Compound & Symmetry & Functional & Nearest-neighbour Ta–O distance [Å] & Nearest-neighbour Ta–As distance [Å] & Nearest-neighbour Eu–O distance [Å] \\
\hline
orthorhombic Eu$_{3}$TaAs$_{3}$O & Pnma & r²SCAN+rVV10 & 1.89 & 2.43 & 2.44 \\